Calculated properties

CoCuCr2O8 in C2/m; PBEsol; unit cell volume (Z = 2): 267.8 Å³; volume per atom: 11.16 Å³
Au8SF6 in R-3; r2SCAN+D3(BJ)-ATM; unit cell volume (hexagonal axes): 722.5 Å³; number of formula units Z: 3; volume per atom: 16.06 Å³
CoNiSi2 in Pmm2; LDA; unit cell volume (4 atoms): 43.17 Å³
NaBaBi in P-62m; r2SCAN+rVV10; unit cell volume: 328.2 Å³; number of formula units Z: 3; volume per atom: 36.47 Å³
Sr2AgIn5 in Cmcm; r2SCAN; unit cell volume: 908.2 Å³; number of formula units Z: 4
ZrSi in Pm-3m; LDA; unit cell volume: 34.61 Å³; number of formula units Z: 1
Fe2ZnAl in I-4m2; PET-OMat-S (machine-learned potential); unit cell volume (8 atoms): 101.7 Å³
MoOCl2 in C2/m; r2SCAN+D4; unit cell volume (16 atoms): 307.5 Å³